Computed values

crystal	space group	functional	result
monoclinic potassium lithium titanium sulfide KLiTiS₃	C2/c	r2SCAN	cell volume (24 atoms) 531.4 Å³
cubic Ti-Ta-Mo compound TiTaMo₄	F4̄3m	r2SCAN	unit cell volume (Z = 4) 405.9 Å³
cubic V-Be compound VBe₂	Fd3̄m	r2SCAN	unit-cell volume (24 atoms) 230.9 Å³
tetragonal copper nickel antimonide CuNi₅Sb₂	I4/mmm	r2SCAN	cell volume V 205.6 Å³; number of atoms in the cell 16
Ruddlesden–Popper Sr₃Ti₂O₇	I4/mmm	B3LYP	unit-cell volume 315.6 Å³; number of formula units Z 2
monoclinic (SBr₂)(POBr₂Cl)	P2₁/m	r²SCAN+D4	conventional cell volume 496.5 Å³; number of atoms in the cell 16; volume per atom 31.03 Å³
tetragonal iron cobalt silicide FeCo₅Si₂	P4/mmm	r2SCAN	unit cell volume 85.76 Å³; number of formula units Z 1
NbMoS2Se2	C2/m	r²SCAN+D3(BJ)	cell volume V 480.3 Å³; number of atoms in the cell 24